{"compound": "hexagonal Na3P", "space_group": "P6_3/mmc, hexagonal", "system": "biaxially strained by +2% in the (0001) plane, cell otherwise fixed", "method": "HSE06@PBE", "theoretical minimum direct band gap [eV]": 1.050}
{"compound": "WI2F6", "space_group": "Cmmm, orthorhombic", "method": "r2SCAN, for the best-conducting or the mean polarisation", "Epl of the lowest plasmon mode (best-conducting or average polarization) [eV]": 3.72}
{"compound": "YZnAlC2 (yttrium zinc aluminum carbide)", "space_group": "P3m1, trigonal", "method": "DFT (r2SCAN)", "net spin moment [μB per atom]": 0.00}
{"compound": "LaScS3", "space_group": "Pnma", "method": "r2SCAN+rVV10", "ρ_calc [g/cm3]": 4.11, "ΔE vs. competing phases [meV per atom]": -25, "cohesion energy [eV/atom]": 5.95}
{"compound": "AlCu2 intermetallic", "space_group": "I4/mmm, tetragonal", "method": "DFT (PBEsol)", "ρ_calc [g/cm3]": 6.955, "nearest-neighbor distance averaged over all atoms [Å]": 2.519, "unit-cell parameter a [Å]": 3.009, "unit-cell edge length c [Å]": 8.125, "Al-site bond length averaged over the 12 nearest neighbours [Å]": 2.636}
{"compound": "Cs2CeF6", "space_group": "Fm-3m", "method": "DFT (PBEsol)", "cell volume per atom [Å³ per atom]": 23.0}
{"compound": "2H-SiC", "space_group": "P63mc", "system": "+1.5% biaxial strain in the (10-10) plane", "method": "DFT (PBEsol)", "unit-cell edge length c [Å]": 5.123, "ρ_calc [g/cm3]": 3.142, "nearest-neighbor distance averaged over all atoms [Å]": 1.889, "d_min(Si–first shell) [Å]": 1.889, "longest center-to-vertex distance in the Si coordination polyhedron [Å]": 1.921, "εzz (z normal to the (10-10) plane) [%]": -0.476, "measured": "unstrained SiC (2H (wurtzite), P63mc): a = 3.08, c = 5.05 Å; unstrained SiC (2H wurtzite, P63mc): density = 3.2 g/cm³ (single crystal, X-ray density, X-ray diffraction)"}
{"compound": "AgSb2Se3Cl", "space_group": "P2_1/m, monoclinic", "method": "r2SCAN+rVV10", "formation enthalpy [eV/atom]": -0.39}